Simulation summary

compound	symmetry	theory	remark	result
scheelite-type zirconium germanate	-	rigid-ion Morse (force field)	-	volume of the conventional unit cell (Z = 4) 252.9 Å³
Cu3AuAg2Zn8	Pm	PET-MAD-S 1.6 (machine-learned potential)	doubtful: the cell's symmetry or starting geometry may have kept it from a lower structure	volume of the conventional unit cell (14 atoms) 205.9 Å³
Ta2NbC3	Amm2	PBEsol	-	volume of the conventional unit cell 135.9 Å³; number of atoms in the cell 12
W3Pt	Pm-3n	EAM (force field)	-	volume of the conventional unit cell 132.5 Å³; number of atoms in the cell 8; volume per atom 16.56 Å³
HfNbTi2O8	C222	PET-OMat-S (machine-learned potential)	-	volume of the conventional unit cell 309.9 Å³; number of formula units Z 2
Heusler LiPd2Ge	Fm-3m	AM05	-	volume of the conventional unit cell 215.7 Å³; number of formula units Z 4
PtMoS4	P-3m1	rev-vdW-DF2	-	volume of the conventional unit cell (Z = 1) 109.8 Å³
KUF6	R-3	r2SCAN	-	volume of the conventional unit cell (hexagonal axes, 24 atoms) 376.5 Å³
InMnVH6	P312	PBEsol	-	volume of the conventional unit cell (Z = 1) 89.32 Å³
CoCuSnBi	P3m1	rSCAN	-	volume of the conventional unit cell 74.74 Å³; number of atoms in the cell 4
BaLa3Zn2	P4mm	HISS	-	volume of the conventional unit cell (6 atoms) 207.2 Å³
RbK(BF4)2	R-3m	r2SCAN	-	volume of the conventional unit cell (hexagonal axes) 519.8 Å³; number of atoms in the cell 36; volume per atom 14.44 Å³